First-principles data

At the MACE-MPA-0 (machine-learned potential) level, tetragonal O₄TaY (I4̄m2) shows a unit cell volume (12 atoms) of 182.0 Å³.
According to BEEF-vdW, monoclinic InKSTe (Cc) has a unit cell volume of 577.2 Å³ and a number of atoms in the cell of 16.